crystal; space group; system; functional; remark; result
AuCdSn; F-43m; -; DFT-PBEsol; -; "frequency of the lowest Γ-point optical mode (negative values denote imaginary frequencies) 112.6 cm^-1; electron-phonon coupling constant λ 0.347; electron mean free path λ (300 K) 16.74 nm"
PdPtSb2Sr2; Pc; -; DFT-PBEsol; -; frequency of the lowest Γ-point optical mode (negative values denote imaginary frequencies) 49.93 cm^-1
AsCdISr; R-3m; (0001) biaxial strain, ε = +2%; r2SCAN+D3(BJ); -; frequency of the lowest Γ-point optical mode (negative values denote imaginary frequencies) 28.72 cm^-1
Z-phase CrNNb; -; uniaxial [001] strain of +2%; HISS; -; frequency of the lowest Γ-point optical mode (negative values denote imaginary frequencies) 150.5 cm^-1
NaZr2AsTe2; R-3m; -; MACE-MPA-0 (machine-learned potential); -; frequency of the lowest Γ-point optical mode (negative values denote imaginary frequencies) 74.21 cm^-1
MoN2Zn; P63/mmc; (10-10) biaxial strain, ε = -0.75%; DFT-PBEsol; -; frequency of the lowest Γ-point optical mode (negative values denote imaginary frequencies) 72.12 cm^-1
BiBr6CsLi2; R-3; (10-10) biaxial strain, ε = +1%; DFT-PBEsol; -; "frequency of the lowest Γ-point optical mode (negative values denote imaginary frequencies) 29.94 cm^-1; mean electronic dielectric constant ε_∞ 3.300; mean long-wavelength refractive index 1.817"
gamma-InSe; R3m; uniaxial [1-100] strain of -2%; HSE06+D3; -; frequency of the lowest Γ-point optical mode (negative values denote imaginary frequencies) 39.72 cm^-1
L12 CrPt3; Pm-3m; +1.5% biaxial strain in the (001) plane; DFT-HSE06; -; frequency of the lowest Γ-point optical mode (negative values denote imaginary frequencies) 115.9 cm^-1
Mg3MnY2; P4/mmm; -; DFT-r2SCAN; doubtful: it relaxed to a cell whose proportions differ from the given one's by over 8%; frequency of the lowest Γ-point optical mode (negative values denote imaginary frequencies) 90.45 cm^-1
Al4Co4MoNbTi2; Cm; -; SevenNet-l3i5 (machine-learned potential); -; frequency of the lowest Γ-point optical mode (negative values denote imaginary frequencies) 62.64 cm^-1
AuBiSn; F-43m; -; PBEsol+SOC; -; frequency of the lowest Γ-point optical mode (negative values denote imaginary frequencies) 86.44 cm^-1
Al5Ir; Pmmm; (010) biaxial strain, ε = +2.4%; DFT-r2SCAN; -; frequency of the lowest Γ-point optical mode (negative values denote imaginary frequencies) 114.5 cm^-1
BaCaO6RaSe; F-43m; -; DFT-PBEsol; -; "frequency of the lowest Γ-point optical mode (negative values denote imaginary frequencies) 104.8 cm^-1; mean electronic dielectric constant ε_∞ 4.266; mean long-wavelength refractive index 2.066; double refraction (n_e − n_o) 0.000"
ordered BeSiP1.5Sb0.5; C2; -; N12; -; frequency of the lowest Γ-point optical mode (negative values denote imaginary frequencies) 138.9 cm^-1
AsGeLa2Pd2; P-6m2; pressure: 4 GPa; PET-OMAD-S (machine-learned potential); -; frequency of the lowest Γ-point optical mode (negative values denote imaginary frequencies) -52.70 cm^-1
PSrZn; C2/m; -; DFT-HSE06; -; frequency of the lowest Γ-point optical mode (negative values denote imaginary frequencies) 99.73 cm^-1
C3Ti2V2; C2/m; -; DFT-PBEsol; -; frequency of the lowest Γ-point optical mode (negative values denote imaginary frequencies) 230.2 cm^-1
ordered Mg0.5Hg0.5S; I41/amd; -; PET-OMAD-S (machine-learned potential); -; frequency of the lowest Γ-point optical mode (negative values denote imaginary frequencies) 43.96 cm^-1
ordered Ga0.4Al0.6P0.2Sb0.8; R3m; -; DFT-PBEsol; -; frequency of the lowest Γ-point optical mode (negative values denote imaginary frequencies) 36.12 cm^-1
Co3Ni2Si5; P4/mmm; -; DFT-PBEsol; -; frequency of the lowest Γ-point optical mode (negative values denote imaginary frequencies) 68.65 cm^-1
LaPdPt4; F-43m; -; PET-MAD-S 1.6 (machine-learned potential); -; frequency of the lowest Γ-point optical mode (negative values denote imaginary frequencies) 42.99 cm^-1
B4InNP4; R3m; with the lattice vectors of InB4NAs4; PET-MAD-S 1.6 (machine-learned potential); -; frequency of the lowest Γ-point optical mode (negative values denote imaginary frequencies) 79.35 cm^-1
Sr2Mn2OTe2F2; I4/mmm; on the lattice of Sr2Mn2OSe2F2; DFT-PBEsol; -; frequency of the lowest Γ-point optical mode (negative values denote imaginary frequencies) 84.55 cm^-1